Calculated properties

formula & symmetry & functional & result \\
\hline
monoclinic ZnGePAs & No. 9 & r²SCAN & unit cell volume 338.5 Å³; number of atoms in the cell 16; volume per atom 21.16 Å³ \\
Ag2Sn & R-3m & MACE-MPA-0 (machine-learned potential) & unit cell volume (hexagonal axes, Z = 3) 187.9 Å³ \\
RbMnN2 & Cmce & r²SCAN & unit cell volume 544.6 Å³; number of atoms in the cell 32 \\
tetragonal ordered Sc0.5Al0.5N & No. 123 & LDA & unit cell volume 38.91 Å³; number of atoms in the cell 4 \\